{"formula": "LiBO2", "sg": "I-42d", "xc": "r²SCAN", "remark": "without LO-TO splitting", "top optical phonon [cm⁻¹]": 969}
{"formula": "In4GeSb2Te", "sg": "I-42m", "xc": "GGA-PBEsol", "remark": "without LO-TO splitting", "top optical phonon [cm⁻¹]": 224}